Simulation summary

formula & space group & functional & result \\
\hline
YRh$_{2}$GeSi & No. 107 & DFT-r2SCAN & unit cell volume (Z = 2) 168.0 Å³ \\
LiYS$_{2}$ & No. 141 & mBEEF & unit cell volume 329.6 Å³; number of atoms in the cell 16 \\
CsTi$_{3}$VO$_{9}$ & No. 31 & PBE+U & unit cell volume (Z = 2) 367.1 Å³; volume per atom 13.11 Å³ \\
Ca$_{2}$SbAu & No. 139 & r2SCAN+D3(BJ) & unit cell volume 204.4 Å³; number of formula units Z 2 \\
Zn7Se6Te & Imm2 & Stillinger-Weber (force field) & unit cell volume 662.1 Å³; number of atoms in the cell 28 \\
TlMgBr$_{3}$ & No. 62 & r2SCAN+rVV10 & unit cell volume 569.6 Å³; number of formula units Z 4; volume per atom 28.48 Å³ \\
SnO$_{2}$ & No. 137 & DFT (LDA) & unit cell volume (Z = 2) 67.56 Å³; volume per atom 11.26 Å³ \\
Li$_{2}$KICl$_{2}$ & No. 121 & DFT (LDA) & unit cell volume (Z = 4) 593.2 Å³ \\
LiZrO(PO₄) & C2/c, No. 15 & DFT-r2SCAN & unit cell volume 403.2 Å³; number of atoms in the cell 32; volume per atom 12.60 Å³ \\
CaSiTeO$_{6}$ & No. 188 & DFT-r2SCAN & unit cell volume 214.6 Å³; number of formula units Z 2 \\
Pb$_{2}$Sb$_{2}$O$_{7}$ & No. 109 & DFT-r2SCAN & unit cell volume (Z = 4) 609.0 Å³ \\
TiIr & No. 62 & DFT-r2SCAN & unit cell volume (Z = 4) 121.1 Å³ \\
2H-TaS$_{2}$ & - & rev-vdW-DF2 & unit cell volume 116.9 Å³; number of formula units Z 2 \\
InAl4P2As3 & Cm & DFT-r2SCAN & unit cell volume 457.6 Å³; number of formula units Z 2 \\
Hg$_{8}$Bi & No. 2 & r2SCAN+rVV10 & unit cell volume (Z = 1) 237.6 Å³ \\
AgAlSe$_{2}$ & No. 84 & MACE-MPA-0 (machine-learned potential) & unit cell volume (Z = 2) 256.5 Å³ \\
Ti$_{4}$NbGe$_{3}$ & No. 140 & DFT-PBEsol & unit cell volume 503.8 Å³; number of atoms in the cell 32; volume per atom 15.74 Å³ \\
Hg$_{3}$PCl$_{3}$ & No. 164 & r2SCAN+rVV10 & unit cell volume 366.8 Å³; number of formula units Z 2; volume per atom 26.20 Å³ \\
Sn$_{4}$P$_{5}$N$_{3}$ & No. 146 & PET-OMAD-S (machine-learned potential) & unit cell volume (hexagonal axes, 36 atoms) 607.2 Å³ \\
Mg2Zr3TiC2 & P3m1 & DFT-r2SCAN & unit cell volume 145.8 Å³; number of formula units Z 1; volume per atom 18.23 Å³ \\
K$_{2}$TiFCl$_{4}$ & No. 123 & DFT-r2SCAN & unit cell volume (8 atoms) 209.9 Å³; volume per atom 26.23 Å³ \\
CdHgS$_{2}$ & No. 156 & DFT (LDA) & unit cell volume 96.87 Å³; number of atoms in the cell 4 \\
TiV & Cmmm & MEAM (force field) & unit cell volume 62.70 Å³; number of atoms in the cell 4; volume per atom 15.67 Å³ \\
Cu$_{2}$ZnTcO$_{6}$ & No. 65 & DFT-r2SCAN & unit cell volume (Z = 2) 207.2 Å³; volume per atom 10.36 Å³ \\